Simulation summary

| compound | space group | system | method | remark | result |
|---|---|---|---|---|---|
| LaY7O12 | I2_12_12_1 | La/Y site exchange, charge: 0 | r²SCAN | - | ΔE for site exchange of a nearby atom pair -0.05 eV |
| PtInGe | R-3m | - | r²SCAN | - | Bader volume averaged over Pt sites 23.6 Å3; Bader volume averaged over In sites 19.2 Å3; Bader volume averaged over Ge sites 17.0 Å3 |
| amorphous Si71Sc29 oxynitride with 18% N | - | - | HSE | a learned potential made the glass | calculated electronic band gap taking tail states into account 4.425 eV |
| Ti6WFe5 | Immm | - | r²SCAN | - | ωp 4.30 eV; Fermi velocity vF (rms) 3.70 ×10⁵ m/s; interconnect figure of merit ρλ 10.9 ×10⁻¹⁶ Ω m²; lowest plasma frequency ωp 4.04 eV; maximum plasma energy ħω_p 4.45 eV; ρ0λ along the best axis 10.4 ×10⁻¹⁶ Ω m² |
| CaMgAgZn2 | Imm2 | - | r²SCAN | - | interband part of Im ε(ω) at a photon energy of 0.5 eV 78; interband part of Im ε(ω) at a photon energy of 0.75 eV 32; interband part of Im ε(ω) at a photon energy of 1 eV 22; interband part of Im ε(ω) at a photon energy of 1.25 eV 21; interband part of Im ε(ω) at a photon energy of 1.5 eV 23; interband part of Im ε(ω) at a photon energy of 2 eV 5.3 |
| RhAu2In2Bi2 | C2/m | - | r²SCAN | - | nearest-neighbour bond length d(Rh–In) 2.71 Å; nearest-neighbour bond length d(Rh–Bi) 2.74 Å; nearest-neighbour bond length d(Au–In) 2.81 Å |
| HoFe2Si2 | I4/mmm | - | r²SCAN | 4f moments left out | logarithmic volume derivative of the magnetic moment 0.72; incompressibility K 130 GPa |
| Na4PuO4(OH)3·2H2O | P-1 | - | r2SCAN+U | - | ⟨q_Bader⟩(Na) 0.89 e; ⟨q_Bader⟩(Pu) 2.75 e; ⟨q_Bader⟩(O) -1.17 e; ⟨q_Bader⟩(H) 0.60 e |
| Ba3Co10O17 | R-3m | - | r2SCAN+U | - | hull distance 43 meV/atom; theoretical density 6.34 g/cm^3 |
| NiGa2 | I4/mmm | - | r²SCAN | - | shear modulus G 63.3 GPa; Young's modulus E 162 GPa; Poisson ratio 0.28; theoretical density 7.40 g/cm^3; incompressibility K 123 GPa; universal elastic anisotropy index 0.24 |
| CsKPbO3 | Cmcm | - | r2SCAN shifted to the HSE06 gap | - | calculated absorption onset relative to the band gap 0.20 eV; E_onset (direct absorption, α = 10/μm) 3.41 eV; α at 589 nm (direct transitions only) 0.00 per μm; maximum theoretical PV efficiency for a 0.5-micrometer-thick absorber (direct absorption only) 5.8 % |
| Y2Al3Si2 | C2/m | (001) face, 6.4 Å thick film | r2SCAN+SOC | - | electron work function 3.50 eV |
| SrAgAsO4 | Imma | - | HSE | - | calculated band-gap energy 3.06 eV |
| AgZn2AlSe4 | I-42m | V_{Zn} center, growth conditions most conducive to defect formation | r2SCAN with HSE06 band edges | further charges may be stable | formation energy with the Fermi level at midgap 0.88 eV |
| Zr4SiN2 | Cmcm | - | r²SCAN | - | per-axis rms displacement of Zr atoms from equilibrium at 0 K 0.034 Å; per-axis rms displacement of Si atoms from equilibrium at 0 K 0.047 Å; per-axis rms displacement of N atoms from equilibrium at 0 K 0.054 Å |
| PtP2O6 | Pmna | mobile holes (h⁺) | HSE06 with spin–orbit coupling | The holes are so heavy that they may hop rather than move in bands, which the calculation assumes | thermopower S with 1e+18 carriers/cm³ at 600 K 804 μV/K; thermopower S with 1e+19 carriers/cm³ at 600 K 606 μV/K; thermopower S with 1e+20 carriers/cm³ at 600 K 407 μV/K; thermopower S with 1e+21 carriers/cm³ at 600 K 208 μV/K |